1. Pt5Al6 (space group Immm): MACE-MPA-0 (machine-learned potential) modulus of rigidity (Hill average) 46.77 GPa, Hill Young's modulus E_H 128.3 GPa, VRH Poisson's ratio 0.371, longitudinal acoustic velocity (polycrystalline average) 4.511 km s⁻¹, S-wave velocity of the polycrystalline material 2.041 km s⁻¹, Debye temperature from elastic constants 276.1 K
2. ordered Rb3Au2Br0.5Cl0.5 (space group I4/mmm): MACE-MPA-0 (machine-learned potential) elastic modulus C44 4.42 GPa, VRH Poisson's ratio 0.263, longitudinal acoustic velocity (polycrystalline average) 1.962 km s⁻¹, S-wave velocity of the polycrystalline material 1.113 km s⁻¹, Debye temperature from elastic constants 112.1 K
3. LuAl2Si2 (space group P-3m1): PET-OMat-S (machine-learned potential) lowest zone-centre optic mode frequency (negative when imaginary) 144.6 cm^-1
4. MnNi2Pd8 (space group C2/m): DFT (r2SCAN) product of resistivity and electron mean free path along the least favourable axis 15.4 ×10⁻¹⁶ Ω m², current spin polarization 63 %
5. Cs5BiMo4O16 (space group C2/c), vacancy on the O sublattice, site 8f at 0.0 0.08 0.58: r²SCAN with HSE06 band edges (remark: further charges may be stable) zero-phonon line energy E_ZPL for capture of a hole by the defect with charge +1 3.03 eV, relaxation energy for hole capture in charge state +1 1.08 eV, mean phonon energy E_ph for capture of a hole by the +1 charge state 68 meV, crossing-point barrier for nonradiative multiphonon hole capture by the center in charge state +1 0.88 eV, emission maximum assuming radiative hole capture by a center of charge +1 1.95 eV, emission linewidth at room temperature for hole capture by the +1 charge state 0.69 eV
6. Sc2SnN (space group Immm): DFT (PBEsol) (remark: without LO-TO splitting) ω_max(Γ) 546 cm^-1
7. IrSbP (space group P2_1/c), at 600 K: DFT (r2SCAN) phonon frequency below which 50% of the heat is carried 73 cm^-1, phonon frequency below which 90% of the heat is carried 127 cm^-1
8. bromapatite (Ca5(PO4)3Br): DFT (r2SCAN) m*_DOS (electrons) 0.50 m_0, effective density of states in the conduction band at room temperature 9e+18 cm^-3, energy difference between the first and second conduction bands 0.15 eV, hole effective mass m_p* 0.82 m_0, m_h* (DOS) 4.8 m_0, N_v at room temperature 2.7e+20 cm^-3
9. CrPt6Cu (space group P4/mmm): DFT (r2SCAN) shear modulus μ 86.5 GPa, Young's modulus 232 GPa, Poisson coefficient 0.34, density ρ 18.3 g/cm³, bulk modulus of elasticity 240 GPa, universal elastic anisotropy index 0.30
10. Ta3TiC3Si (space group Cm), (010) face, 7.6 Å film: hybrid DFT (HSE06) electron work function 3.6 eV
11. ThN(110)/CuAlS2(110) interface: r²SCAN+rVV10 minimum distance across the interface d_min 1.82 Å, interfacial dipole -0.92 eV
12. HfGaAl (space group P-6m2): PET-OMAD-S (machine-learned potential) atomic volume 17 Å3/atom